| Compound | Symmetry | System | Method | Remark | Result | experiment |
|---|---|---|---|---|---|---|
| beta-calcium tetraborate | - | - | HSE | - | theoretical minimum direct energy gap 8.93 eV | - |
| lead mercury oxide PbHgO3 | #148 | - | r²SCAN | - | enthalpy of formation -0.70 eV atom⁻¹ | - |
| ScIn(BO3)2 | #148 | Be-for-B substitution | HSE | further charges may be stable | (+/0) defect level above the top of the valence band 0.23 eV; (+/0) defect level below the bottom of the conduction band 5.75 eV; (0/-) defect level above the top of the valence band 0.95 eV; (0/-) defect level below the bottom of the conduction band 5.02 eV | - |
| 10H-SiC | P3m1 | (11-20) surface, ending in SiC over SiC, from the bulk band edges | r²SCAN | - | CBM depth below vacuum 3.73 eV | SiC (6H, P63mc): surface electron affinity 3.45 eV |
| SrCaPbSnO6 | Pc | - | GAM | doubtful | reciprocal of the direction-averaged inverse hole effective mass 3.886 m₀ | - |
| MnP-type RhSb | - | - | r²SCAN | - | Rh–Sb nearest-neighbor distance 2.60 Å | - |
| lanthanum iridium silicide LaIr4Si2 | #136 | - | r²SCAN | - | absorptive part of the interband relative permittivity at 3 eV 16; absorptive part of the interband relative permittivity at 5 eV 8.6 | - |
| BeZn3Te4 | P-43m | -0.75% biaxial strain in the (111) plane | GGA-PBEsol | - | ε(0) 10.6 | - |
| film of cubic YH2(110) on monoclinic Cu2SnS3(010) | - | - | r²SCAN+rVV10 | this method failed a lab check: work of separation | work of separation (WoS) 2.94 J m-2 | - |
| intermetallic Zr6FeCo | #38 | - | r²SCAN | - | total magnetic moment per atom 0.00 Bohr magnetons per atom | - |
| amorphous ITZO (In:Sn:Zn = 34:34:32) | - | - | r²SCAN+rVV10 | a learned potential made the glass; this method failed its lab check; its conductivities tend to be low | Allen-Feldman thermal conductivity at 300 K 0.791 W/m·K; thermal diffusivity D at T = 300 K 0.307 mm²/s | - |
| vanadium manganese cobalt silicide V2Mn3CoSi2 | #160 | - | r²SCAN | - | theoretical bandgap 0.00 eV | - |
| Sr2CaWO6 | P21/c | La on Sr's site | r²SCAN with HSE06 band edges | further charges may be stable | zero-phonon line energy E_ZPL for capture of a hole by the defect with charge 0 3.87 eV; reorganization energy for hole capture by the q = 0 defect 0.92 eV; average vibrational quantum for hole capture by a center of charge 0 77 meV; lower-bound estimate of the Huang–Rhys parameter S for hole trapping in charge state 0 11.9; classical barrier ΔEb for non-radiative hole capture in the 0 charge state 2.35 eV; peak emission energy Eem for hole capture at charge 0 (if radiative) 2.94 eV | - |
| lanthanum magnesium aluminum telluride La3MgAlTe7 | #173 | - | r²SCAN+rVV10 | - | Al–Te nearest-neighbor distance 2.59 Å; Mg–Te nearest-neighbor distance 2.94 Å; La–Te nearest-neighbor distance 3.22 Å | - |
| vanadium molybdenum indium carbide V4Mo2In3C3 | #15 | - | r²SCAN | - | theoretical bandgap 0.00 eV | - |
| tin(II) monofluorophosphate | #14 | Cl-for-O substitution, at (0.24, 0.58, 0.98), Wyckoff 4e, for the growth condition that minimizes the defect's E_f | r²SCAN+rVV10 with HSE06 band edges | - | ΔHf (EF = E_VBM + Eg/2) 1.74 eV | - |
| CdMgSSe | #160 | - | PET-OMat-S+D3(BJ) (machine-learned potential) | - | mean atomic volume 25.4 Å³ per atom | - |
| palladium bismuth selenide Pd6BiSe2 | #107 | - | r²SCAN | - | electric field gradient (EFG) Vzz at bismuth nuclei 7.51 ×10²¹ V/m²; Bi-site field-gradient asymmetry parameter 0.00; magnitude of e²qQ/h at the Bi site 76.7 MHz; highest Bi NQR frequency 12.8 MHz | - |
| Y8GeAs3Te3 | R-3m | - | r²SCAN+rVV10 | - | reflectance at 450 nm 32 %; reflectance at 550 nm 26 %; reflectance at 633 nm 28 %; reflectance at 650 nm 27 % | - |
| intermetallic La2Cu3Sn | #69 | - | r²SCAN | - | reflectance at 450 nm 46 %; reflectance at 550 nm 51 %; reflectance at 633 nm 56 %; reflectance at 650 nm 56 % | - |
| intermetallic Ta3Ga2 | #127 | (100) facet | r²SCAN | - | specific surface energy 2.61 J m-2 | - |
| lanthanum bismuth copper sulfide La2BiCuS5 | #62 | - | r²SCAN shifted to the HSE06 gap | - | RI at 589 nm (along a) 3.55; refractive index nb at 589 nm 3.31; refractive index for 589 nm light polarised parallel to the c-axis 3.33 | - |
| yttrium tantalum rhodium germanide Y2TaRh4Ge3 | #115 | - | r²SCAN | - | modulus of rigidity (G) 41.4 GPa; Young's modulus 114 GPa; Poisson's coefficient ν 0.38; ρ_calc 9.17 g/cm^3; bulk modulus 158 GPa; universal anisotropy factor AU 0.54 | - |
| Ba2OTe | P4/nmm | O vacancy | r²SCAN+rVV10 with HSE06 band edges | further charges may be stable | zero-phonon line energy E_ZPL for capture of a hole by the defect with charge +1 1.56 eV; reorganization energy for hole capture by the q = +1 defect 0.40 eV; average vibrational quantum for hole capture by a center of charge +1 27 meV; lower-bound estimate of the Huang–Rhys parameter S for hole trapping in charge state +1 15.0; classical barrier ΔEb for non-radiative hole capture in the +1 charge state 0.84 eV; peak emission energy Eem for hole capture at charge +1 (if radiative) 1.16 eV | - |